First-principles data

At the DFT-r2SCAN level, orthorhombic NaAg(NO2)2 in Fdd2 shows an electronic permittivity of 2.82, an ionic permittivity of 3.51, a refractive index of 1.68, a birefringence of 0.325, a reflectance below the gap of 0.064 and an electronic polarisability of 9.89 Å³ per formula unit.
According to DFT-HSE06, Cd2(OH)3Cl in Pnma has an electronic permittivity of 2.78, a refractive index of 1.67, a birefringence of 0.014, a reflectance below the gap of 0.063 and an electronic polarisability of 11.2 Å³ per formula unit.
According to DFT-HSE06, rhombohedral BaAl2Sb2O7 in R32 has an electronic permittivity of 3.14, a refractive index of 1.77, a birefringence of 0.107, a reflectance below the gap of 0.078 and an electronic polarisability of 20.6 Å³ per formula unit.
At the r2SCAN+U and HSE06 level, monoclinic magnesium vanadium oxide Mg5VO6 in C2/m shows an electronic permittivity of 3.25, an ionic permittivity of 6.27, a refractive index of 1.80, a birefringence of 0.001, a reflectance below the gap of 0.082 and an electronic polarisability of 11.6 Å³ per formula unit.
According to BLYP, cubic thallium chloride TlCl in Pm-3m has an electronic permittivity of 4.53. Measurements on it find an electronic permittivity of 5.1 (square of refractive index).
At the DFT-HSE06 level, tetragonal tantalum iridium antimonide Ta4Ir5Sb5 in I-4 shows an electronic permittivity of 14.9, a refractive index of 3.86, a birefringence of 0.021, a reflectance below the gap of 0.346 and an electronic polarisability of 57.8 Å³ per formula unit.
At the PBEsol+U level, hexagonal barium ytterbium ruthenium oxide Ba3YbRu2O9 in P6_3/mmc shows an electronic permittivity of 7.80, an ionic permittivity of 22.1, a refractive index of 2.79, a birefringence of 0.870, a reflectance below the gap of 0.223 and an electronic polarisability of 35.0 Å³ per formula unit.
At the DFT-HSE06 level, monoclinic vanadium tungsten oxide V2WO8 in Cm shows an electronic permittivity of 4.86, a refractive index of 2.21, a birefringence of 0.434, a reflectance below the gap of 0.141 and an electronic polarisability of 19.2 Å³ per formula unit.